We ran DFT-PBEsol on Si₃GeSn₂ [No. 44] and found that its unit cell volume (Z = 2) is 298.9 Å³.
We ran PET-OMAD-S (machine-learned potential) on SnGaCu₆ [No. 25] and found that its unit cell volume (Z = 1) is 103.3 Å³.